Computed values

ordered Mg0.5Zn0.5S (space group P3m1, No. 156) by r2SCAN shifted to the HSE06 gap => onset of direct absorption at 1 per μm 3.69 eV, calculated onset above band gap 0.03 eV, onset of direct absorption at 10 per μm 4.68 eV, direct absorption at 589 nm 0.00 per μm, efficiency of an ideal solar cell 0.5 μm thick by direct absorption 0.6 %
RbBeBr3 (space group C2/m, No. 12) by r2SCAN+rVV10 shifted to the HSE06 gap => onset of direct absorption at 1 per μm 6.12 eV, calculated onset above band gap 0.15 eV, onset of direct absorption at 10 per μm 6.82 eV, direct absorption at 589 nm 0.00 per μm, efficiency of an ideal solar cell 0.5 μm thick by direct absorption 0.0 %
Al3Cm3Si3O12N2 (space group C2) by r2SCAN shifted to the HSE06 gap => onset of direct absorption at 1 per μm 5.28 eV, calculated onset above band gap 0.28 eV, onset of direct absorption at 10 per μm 5.70 eV, direct absorption at 589 nm 0.00 per μm, efficiency of an ideal solar cell 0.5 μm thick by direct absorption 0.0 %
C17H13BrO2Se (space group P-1) by r2SCAN+rVV10 shifted to the HSE06 gap => onset of direct absorption at 1 per μm 3.83 eV, calculated onset above band gap 0.47 eV, onset of direct absorption at 10 per μm 3.89 eV, direct absorption at 589 nm 0.00 per μm, efficiency of an ideal solar cell 0.5 μm thick by direct absorption 0.3 %
Cs2TaSBr5 (space group I4mm) by r2SCAN+rVV10 shifted to the HSE06 gap => onset of direct absorption at 1 per μm 3.30 eV, calculated onset above band gap 0.48 eV, onset of direct absorption at 10 per μm 3.82 eV, direct absorption at 589 nm 0.00 per μm, efficiency of an ideal solar cell 0.5 μm thick by direct absorption 2.4 %
Lu2W3O12 (space group Pbcn, No. 60) by r2SCAN shifted to the HSE06 gap => onset of direct absorption at 1 per μm 6.31 eV, calculated onset above band gap 0.08 eV, onset of direct absorption at 10 per μm 6.47 eV, direct absorption at 589 nm 0.00 per μm, efficiency of an ideal solar cell 0.5 μm thick by direct absorption 0.0 %